[DFT (r2SCAN)] Rh4SiSb3 (Pm): avg. Bader charge (Rh) = -0.54 e, avg. Bader charge (Si) = 0.67 e, avg. Bader charge (Sb) = 0.50 e